Calculated properties

Calculations on electron carriers in WTaAgO6 (R3, no. 146) with r2SCAN + SOC yield a Seebeck coefficient S at T = 900 K and doping concentration 1e+18 cm⁻³ of -781 μV K⁻¹, a Seebeck coefficient S at T = 900 K and doping concentration 1e+19 cm⁻³ of -583 μV K⁻¹, a Seebeck coefficient S at T = 900 K and doping concentration 1e+20 cm⁻³ of -385 μV K⁻¹ and a Seebeck coefficient S at T = 900 K and doping concentration 1e+21 cm⁻³ of -191 μV K⁻¹.

Calculations on mobile holes (h⁺) in KRbS (Pnma, no. 62) with r2SCAN + SOC yield a Seebeck coefficient S at T = 900 K and doping concentration 1e+18 cm⁻³ of 867 μV K⁻¹, a Seebeck coefficient S at T = 900 K and doping concentration 1e+19 cm⁻³ of 669 μV K⁻¹, a Seebeck coefficient S at T = 900 K and doping concentration 1e+20 cm⁻³ of 471 μV K⁻¹ and a Seebeck coefficient S at T = 900 K and doping concentration 1e+21 cm⁻³ of 278 μV K⁻¹.

Calculations on mobile holes (h⁺) in brownmillerite dicalcium aluminate with HSE06 + SOC yield a Seebeck coefficient S at T = 900 K and doping concentration 1e+18 cm⁻³ of 695 μV K⁻¹, a Seebeck coefficient S at T = 900 K and doping concentration 1e+19 cm⁻³ of 496 μV K⁻¹, a Seebeck coefficient S at T = 900 K and doping concentration 1e+20 cm⁻³ of 299 μV K⁻¹ and a Seebeck coefficient S at T = 900 K and doping concentration 1e+21 cm⁻³ of 116 μV K⁻¹.

With r2SCAN + SOC, we obtain for holes in Ca4GeP4 (P42/nmc) (remark: The undoped crystal's own electrons and holes change the coefficient by 10 μV/K or more up to 10¹⁹ per cm³ at 600 K and up to 10²⁰ at 900 K, and the second set's often at heavier doping and lower temperature too. Those values, of which some even have their sign reversed, hang on the gap, and on giving electrons and holes the same relaxation time. r2SCAN usually makes a gap too narrow. HSE06 gives these bands a gap of 0.79 eV) a Seebeck coefficient S at T = 900 K and doping concentration 1e+18 cm⁻³ of -87 μV K⁻¹, a Seebeck coefficient S at T = 900 K and doping concentration 1e+19 cm⁻³ of 60 μV K⁻¹, a Seebeck coefficient S at T = 900 K and doping concentration 1e+20 cm⁻³ of 304 μV K⁻¹ and a Seebeck coefficient S at T = 900 K and doping concentration 1e+21 cm⁻³ of 143 μV K⁻¹.

With r2SCAN + SOC, we obtain for electrons in Ga(NH3)F3 (Aem2) a Seebeck coefficient S at T = 900 K and doping concentration 1e+18 cm⁻³ of -556 μV K⁻¹, a Seebeck coefficient S at T = 900 K and doping concentration 1e+19 cm⁻³ of -359 μV K⁻¹ and a Seebeck coefficient S at T = 900 K and doping concentration 1e+20 cm⁻³ of -173 μV K⁻¹.

With r2SCAN + SOC, we obtain for mobile holes (h⁺) in GaInS2 (I4/mcm, no. 140) (remark: The undoped crystal's own electrons and holes change the coefficient by 10 μV/K or more up to 10²⁰ per cm³ at 300 K, up to 10²⁰ at 600 K and up to 10²⁰ at 900 K, and the second set's often at heavier doping and lower temperature too. Those values, of which some even have their sign reversed, hang on the overlap, and on giving electrons and holes the same relaxation time. r2SCAN can close a real gap. HSE06 gives these bands no gap) a Seebeck coefficient S at T = 900 K and doping concentration 1e+18 cm⁻³ of -1 μV K⁻¹, a Seebeck coefficient S at T = 900 K and doping concentration 1e+19 cm⁻³ of 5 μV K⁻¹, a Seebeck coefficient S at T = 900 K and doping concentration 1e+20 cm⁻³ of 61 μV K⁻¹ and a Seebeck coefficient S at T = 900 K and doping concentration 1e+21 cm⁻³ of 108 μV K⁻¹.

Calculations on electron carriers in Be2MgN2 (P-3m1, no. 164) with r2SCAN + SOC yield a Seebeck coefficient S at T = 900 K and doping concentration 1e+18 cm⁻³ of -698 μV K⁻¹, a Seebeck coefficient S at T = 900 K and doping concentration 1e+19 cm⁻³ of -500 μV K⁻¹, a Seebeck coefficient S at T = 900 K and doping concentration 1e+20 cm⁻³ of -303 μV K⁻¹ and a Seebeck coefficient S at T = 900 K and doping concentration 1e+21 cm⁻³ of -121 μV K⁻¹.

With r2SCAN + SOC, we obtain for electron carriers in ZrLi2TeO6 (R3, no. 146) a Seebeck coefficient S at T = 900 K and doping concentration 1e+18 cm⁻³ of -707 μV K⁻¹, a Seebeck coefficient S at T = 900 K and doping concentration 1e+19 cm⁻³ of -509 μV K⁻¹, a Seebeck coefficient S at T = 900 K and doping concentration 1e+20 cm⁻³ of -313 μV K⁻¹ and a Seebeck coefficient S at T = 900 K and doping concentration 1e+21 cm⁻³ of -136 μV K⁻¹.

With HSE06 + SOC, we obtain for electron carriers in NbNaS2 (P63/mmc, no. 194) a Seebeck coefficient S at T = 900 K and doping concentration 1e+18 cm⁻³ of -707 μV K⁻¹, a Seebeck coefficient S at T = 900 K and doping concentration 1e+19 cm⁻³ of -536 μV K⁻¹, a Seebeck coefficient S at T = 900 K and doping concentration 1e+20 cm⁻³ of -340 μV K⁻¹ and a Seebeck coefficient S at T = 900 K and doping concentration 1e+21 cm⁻³ of -154 μV K⁻¹.

Calculations on mobile holes (h⁺) in IrAsS (Pca21, no. 29) with r2SCAN + SOC yield a Seebeck coefficient S at T = 900 K and doping concentration 1e+18 cm⁻³ of 810 μV K⁻¹, a Seebeck coefficient S at T = 900 K and doping concentration 1e+19 cm⁻³ of 612 μV K⁻¹, a Seebeck coefficient S at T = 900 K and doping concentration 1e+20 cm⁻³ of 415 μV K⁻¹ and a Seebeck coefficient S at T = 900 K and doping concentration 1e+21 cm⁻³ of 223 μV K⁻¹.

With HSE06 + SOC, we obtain for electron carriers in AlMg2BiO6 (R3, no. 146) a Seebeck coefficient S at T = 900 K and doping concentration 1e+18 cm⁻³ of -538 μV K⁻¹, a Seebeck coefficient S at T = 900 K and doping concentration 1e+19 cm⁻³ of -342 μV K⁻¹ and a Seebeck coefficient S at T = 900 K and doping concentration 1e+20 cm⁻³ of -161 μV K⁻¹.

Calculations on electrons in Bi2Cu2O2SeS (P4mm) with HSE06 + SOC yield a Seebeck coefficient S at T = 900 K and doping concentration 1e+18 cm⁻³ of -417 μV K⁻¹, a Seebeck coefficient S at T = 900 K and doping concentration 1e+19 cm⁻³ of -356 μV K⁻¹, a Seebeck coefficient S at T = 900 K and doping concentration 1e+20 cm⁻³ of -191 μV K⁻¹ and a Seebeck coefficient S at T = 900 K and doping concentration 1e+21 cm⁻³ of -94 μV K⁻¹.

With HSE06 + SOC, we obtain for electron carriers in CaAsO3 (P-1, no. 2) a Seebeck coefficient S at T = 900 K and doping concentration 1e+18 cm⁻³ of -762 μV K⁻¹, a Seebeck coefficient S at T = 900 K and doping concentration 1e+19 cm⁻³ of -564 μV K⁻¹, a Seebeck coefficient S at T = 900 K and doping concentration 1e+20 cm⁻³ of -367 μV K⁻¹ and a Seebeck coefficient S at T = 900 K and doping concentration 1e+21 cm⁻³ of -176 μV K⁻¹.

With HSE06 + SOC, we obtain for electron carriers in La2SrSe4 (I-42d, no. 122) a Seebeck coefficient S at T = 900 K and doping concentration 1e+18 cm⁻³ of -694 μV K⁻¹, a Seebeck coefficient S at T = 900 K and doping concentration 1e+19 cm⁻³ of -497 μV K⁻¹, a Seebeck coefficient S at T = 900 K and doping concentration 1e+20 cm⁻³ of -312 μV K⁻¹ and a Seebeck coefficient S at T = 900 K and doping concentration 1e+21 cm⁻³ of -161 μV K⁻¹.

With r2SCAN + SOC, we obtain for mobile holes (h⁺) in Zn2HgMg2Se5 (I-4m2, no. 119) a Seebeck coefficient S at T = 900 K and doping concentration 1e+18 cm⁻³ of 698 μV K⁻¹, a Seebeck coefficient S at T = 900 K and doping concentration 1e+19 cm⁻³ of 500 μV K⁻¹, a Seebeck coefficient S at T = 900 K and doping concentration 1e+20 cm⁻³ of 304 μV K⁻¹ and a Seebeck coefficient S at T = 900 K and doping concentration 1e+21 cm⁻³ of 121 μV K⁻¹.

With r2SCAN + SOC, we obtain for electron carriers in Pt2La2O7 (Fd-3m, no. 227) (remark: The undoped crystal's own electrons and holes change the coefficient by 10 μV/K or more up to 10¹⁸ per cm³ at 900 K, and the second set's often at heavier doping and lower temperature too. Those values hang on the gap, and on giving electrons and holes the same relaxation time. r2SCAN usually makes a gap too narrow. HSE06 gives these bands a gap of 2.43 eV) a Seebeck coefficient S at T = 900 K and doping concentration 1e+18 cm⁻³ of -644 μV K⁻¹, a Seebeck coefficient S at T = 900 K and doping concentration 1e+19 cm⁻³ of -504 μV K⁻¹, a Seebeck coefficient S at T = 900 K and doping concentration 1e+20 cm⁻³ of -309 μV K⁻¹ and a Seebeck coefficient S at T = 900 K and doping concentration 1e+21 cm⁻³ of -130 μV K⁻¹.

With r2SCAN + SOC, we obtain for electron carriers in AlRb6Sb3 (P21/m, no. 11) (remark: The undoped crystal's own electrons and holes change the coefficient by 10 μV/K or more up to 10¹⁸ per cm³ at 900 K, and the second set's often at heavier doping and lower temperature too. Those values hang on the gap, and on giving electrons and holes the same relaxation time. r2SCAN usually makes a gap too narrow. HSE06 gives these bands a gap of 0.89 eV) a Seebeck coefficient S at T = 900 K and doping concentration 1e+18 cm⁻³ of -436 μV K⁻¹, a Seebeck coefficient S at T = 900 K and doping concentration 1e+19 cm⁻³ of -323 μV K⁻¹, a Seebeck coefficient S at T = 900 K and doping concentration 1e+20 cm⁻³ of -169 μV K⁻¹ and a Seebeck coefficient S at T = 900 K and doping concentration 1e+21 cm⁻³ of -53 μV K⁻¹.

With HSE06 + SOC, we obtain for holes in zinc-blende HgSe (F-43m) a Seebeck coefficient S at T = 900 K and doping concentration 1e+18 cm⁻³ of -49 μV K⁻¹, a Seebeck coefficient S at T = 900 K and doping concentration 1e+19 cm⁻³ of -3 μV K⁻¹, a Seebeck coefficient S at T = 900 K and doping concentration 1e+20 cm⁻³ of 196 μV K⁻¹ and a Seebeck coefficient S at T = 900 K and doping concentration 1e+21 cm⁻³ of 113 μV K⁻¹.

Calculations on electron carriers in TbLiO2 (Pnma, no. 62) with HSE06 yield a Seebeck coefficient S at T = 900 K and doping concentration 1e+18 cm⁻³ of -705 μV K⁻¹, a Seebeck coefficient S at T = 900 K and doping concentration 1e+19 cm⁻³ of -507 μV K⁻¹, a Seebeck coefficient S at T = 900 K and doping concentration 1e+20 cm⁻³ of -312 μV K⁻¹ and a Seebeck coefficient S at T = 900 K and doping concentration 1e+21 cm⁻³ of -141 μV K⁻¹.

Calculations on electron carriers in TiPO4F (C2/c, no. 15) with HSE06 + SOC yield a Seebeck coefficient S at T = 900 K and doping concentration 1e+18 cm⁻³ of -815 μV K⁻¹, a Seebeck coefficient S at T = 900 K and doping concentration 1e+19 cm⁻³ of -617 μV K⁻¹, a Seebeck coefficient S at T = 900 K and doping concentration 1e+20 cm⁻³ of -419 μV K⁻¹ and a Seebeck coefficient S at T = 900 K and doping concentration 1e+21 cm⁻³ of -224 μV K⁻¹.

Calculations on mobile holes (h⁺) in Al3InAs4 (P-43m, no. 215) with HSE06 + SOC yield a Seebeck coefficient S at T = 900 K and doping concentration 1e+18 cm⁻³ of 679 μV K⁻¹, a Seebeck coefficient S at T = 900 K and doping concentration 1e+19 cm⁻³ of 481 μV K⁻¹, a Seebeck coefficient S at T = 900 K and doping concentration 1e+20 cm⁻³ of 289 μV K⁻¹ and a Seebeck coefficient S at T = 900 K and doping concentration 1e+21 cm⁻³ of 132 μV K⁻¹.

With r2SCAN + SOC, we obtain for electron carriers in NiNbAs (Pnma, no. 62) (remark: The undoped crystal's own electrons and holes change the coefficient by 10 μV/K or more up to 10²¹ per cm³ at 300 K, up to 10²¹ at 600 K and up to 10²¹ at 900 K, and the second set's often at heavier doping and lower temperature too. Those values, of which some even have their sign reversed, hang on the overlap, and on giving electrons and holes the same relaxation time. r2SCAN can close a real gap. HSE06 gives these bands no gap) a Seebeck coefficient S at T = 900 K and doping concentration 1e+18 cm⁻³ of -2 μV K⁻¹, a Seebeck coefficient S at T = 900 K and doping concentration 1e+19 cm⁻³ of -2 μV K⁻¹, a Seebeck coefficient S at T = 900 K and doping concentration 1e+20 cm⁻³ of -5 μV K⁻¹ and a Seebeck coefficient S at T = 900 K and doping concentration 1e+21 cm⁻³ of -30 μV K⁻¹.

Calculations on electron carriers in CaSnO3 (calcium stannate) (Cmcm, no. 63) with r2SCAN + SOC yield a Seebeck coefficient S at T = 900 K and doping concentration 1e+18 cm⁻³ of -505 μV K⁻¹, a Seebeck coefficient S at T = 900 K and doping concentration 1e+19 cm⁻³ of -309 μV K⁻¹ and a Seebeck coefficient S at T = 900 K and doping concentration 1e+20 cm⁻³ of -134 μV K⁻¹.

Calculations on holes in wurtzite AlAs (P63mc) with HSE06 + SOC yield a Seebeck coefficient S at T = 900 K and doping concentration 1e+18 cm⁻³ of 638 μV K⁻¹, a Seebeck coefficient S at T = 900 K and doping concentration 1e+19 cm⁻³ of 441 μV K⁻¹, a Seebeck coefficient S at T = 900 K and doping concentration 1e+20 cm⁻³ of 253 μV K⁻¹ and a Seebeck coefficient S at T = 900 K and doping concentration 1e+21 cm⁻³ of 111 μV K⁻¹.

With r2SCAN + SOC, we obtain for holes in Ba2Ca2Bi2Se (I4/mmm) (remark: The undoped crystal's own electrons and holes change the coefficient by 10 μV/K or more up to 10¹⁸ per cm³ at 600 K and up to 10¹⁹ at 900 K, and the second set's often at heavier doping and lower temperature too. Those values hang on the gap, and on giving electrons and holes the same relaxation time. r2SCAN usually makes a gap too narrow. HSE06 gives these bands a gap of 0.45 eV) a Seebeck coefficient S at T = 900 K and doping concentration 1e+18 cm⁻³ of 39 μV K⁻¹, a Seebeck coefficient S at T = 900 K and doping concentration 1e+19 cm⁻³ of 207 μV K⁻¹, a Seebeck coefficient S at T = 900 K and doping concentration 1e+20 cm⁻³ of 177 μV K⁻¹ and a Seebeck coefficient S at T = 900 K and doping concentration 1e+21 cm⁻³ of 50 μV K⁻¹.

Calculations on mobile holes (h⁺) in YSc3B4O12 (P-1, no. 2) with HSE06 + SOC yield a Seebeck coefficient S at T = 900 K and doping concentration 1e+18 cm⁻³ of 857 μV K⁻¹, a Seebeck coefficient S at T = 900 K and doping concentration 1e+19 cm⁻³ of 659 μV K⁻¹, a Seebeck coefficient S at T = 900 K and doping concentration 1e+20 cm⁻³ of 461 μV K⁻¹ and a Seebeck coefficient S at T = 900 K and doping concentration 1e+21 cm⁻³ of 264 μV K⁻¹.

With HSE06 + SOC, we obtain for electron carriers in ZnCdO2 (Pna21, no. 33) a Seebeck coefficient S at T = 900 K and doping concentration 1e+18 cm⁻³ of -438 μV K⁻¹, a Seebeck coefficient S at T = 900 K and doping concentration 1e+19 cm⁻³ of -246 μV K⁻¹ and a Seebeck coefficient S at T = 900 K and doping concentration 1e+20 cm⁻³ of -93 μV K⁻¹.

Calculations on mobile holes (h⁺) in stannite-type SnHgCu2S4 with r2SCAN + SOC (remark: The undoped crystal's own electrons and holes change the coefficient by 10 μV/K or more up to 10¹⁹ per cm³ at 300 K, up to 10²⁰ at 600 K and up to 10²⁰ at 900 K, and the second set's often at heavier doping and lower temperature too. Those values, of which some even have their sign reversed, hang on the gap, and on giving electrons and holes the same relaxation time. r2SCAN usually makes a gap too narrow. HSE06 gives these bands a gap of 0.70 eV) yield a Seebeck coefficient S at T = 900 K and doping concentration 1e+18 cm⁻³ of -43 μV K⁻¹, a Seebeck coefficient S at T = 900 K and doping concentration 1e+19 cm⁻³ of -19 μV K⁻¹, a Seebeck coefficient S at T = 900 K and doping concentration 1e+20 cm⁻³ of 180 μV K⁻¹ and a Seebeck coefficient S at T = 900 K and doping concentration 1e+21 cm⁻³ of 165 μV K⁻¹.

With r2SCAN + SOC, we obtain for electron carriers in Ag3AsO4 (silver arsenate) (R3c, no. 161) (remark: The undoped crystal's own electrons and holes change the coefficient by 10 μV/K or more up to 10¹⁹ per cm³ at 600 K and up to 10¹⁹ at 900 K, and the second set's often at heavier doping and lower temperature too. Those values hang on the gap, and on giving electrons and holes the same relaxation time. r2SCAN usually makes a gap too narrow. HSE06 gives these bands a gap of 1.40 eV) a Seebeck coefficient S at T = 900 K and doping concentration 1e+18 cm⁻³ of -199 μV K⁻¹, a Seebeck coefficient S at T = 900 K and doping concentration 1e+19 cm⁻³ of -202 μV K⁻¹ and a Seebeck coefficient S at T = 900 K and doping concentration 1e+20 cm⁻³ of -146 μV K⁻¹.

Calculations on electrons in CaSeF6 (R-3) with HSE06 + SOC yield a Seebeck coefficient S at T = 900 K and doping concentration 1e+18 cm⁻³ of -821 μV K⁻¹, a Seebeck coefficient S at T = 900 K and doping concentration 1e+19 cm⁻³ of -622 μV K⁻¹, a Seebeck coefficient S at T = 900 K and doping concentration 1e+20 cm⁻³ of -424 μV K⁻¹ and a Seebeck coefficient S at T = 900 K and doping concentration 1e+21 cm⁻³ of -225 μV K⁻¹.

Calculations on electrons in Cu2HgSnSe3S (Cm) with r2SCAN + SOC (remark: The undoped crystal's own electrons and holes change the coefficient by 10 μV/K or more up to 10¹⁸ per cm³ at 300 K, up to 10¹⁹ at 600 K and up to 10²⁰ at 900 K, and the second set's often at heavier doping and lower temperature too. Those values hang on the gap, and on giving electrons and holes the same relaxation time. r2SCAN can close a real gap. HSE06 gives these bands a gap of 0.40 eV) yield a Seebeck coefficient S at T = 900 K and doping concentration 1e+18 cm⁻³ of -66 μV K⁻¹, a Seebeck coefficient S at T = 900 K and doping concentration 1e+19 cm⁻³ of -83 μV K⁻¹ and a Seebeck coefficient S at T = 900 K and doping concentration 1e+20 cm⁻³ of -128 μV K⁻¹.

Calculations on mobile holes (h⁺) in Pd2Y3Si3 (Cmcm, no. 63) with HSE06 + SOC yield a Seebeck coefficient S at T = 900 K and doping concentration 1e+18 cm⁻³ of 11 μV K⁻¹, a Seebeck coefficient S at T = 900 K and doping concentration 1e+19 cm⁻³ of 11 μV K⁻¹, a Seebeck coefficient S at T = 900 K and doping concentration 1e+20 cm⁻³ of 11 μV K⁻¹ and a Seebeck coefficient S at T = 900 K and doping concentration 1e+21 cm⁻³ of 12 μV K⁻¹.